First-principles data

| Compound | Symmetry | Case | Functional | Remark | Result |
|---|---|---|---|---|---|
| Cu2NiF6 | C2/c | - | r2SCAN+U | - | energy of formation -1.93 eV/atom |
| MnSc3Se6 | R3 | - | DFT-r2SCAN | - | log moment slope with log volume 0.57; hydrostatic bulk modulus 67.0 GPa |
| HfZrTiTe6 | P3m1 | - | vdW-DF3-opt2 | - | volume 28.7 Å³/atom |
| baddeleyite-type HfO2 | - | yttrium–magnesium defect pair (YHf–MgHf) | DFT-HSE06 | shallow levels aren't counted | lowest stable charge -3 e |
| TlAgVI6 | C2 | - | r2SCAN+U+rVV10 | - | volume 37.7 Å³/atom |
| cubic perovskite KMgF3 | - | hydrogen in an interstitial position (H_i) | DD-RSH-CAM | further charges may be stable | transition level above valence band (+1/-1) 9.78 eV; transition level below conduction band (+1/-1) 4.25 eV |
| Sr3U4N9 | R3 | - | r2SCAN shifted to the HSE06 gap | - | refractive index at long wavelengths 3.10; electronic permittivity 9.61; refractive index at 589 nm 3.14; birefringence at long wavelengths 0.062; birefringence at 589 nm 0.119; onset of direct absorption at 1 per μm 1.22 eV |
| In2Te3 | C2/m | - | r2SCAN+rVV10 | - | electrons per atom (filled shells, In 5s) 1.1; band centre from the Fermi level (filled shells, In 5s) -5.59 eV; electrons per atom (filled shells, In 5p) 1.7; electrons per atom (filled shells, Te 5s) 1.7; band centre from the Fermi level (filled shells, Te 5s) -10.57 eV; electrons per atom (filled shells, Te 5p) 4.3 |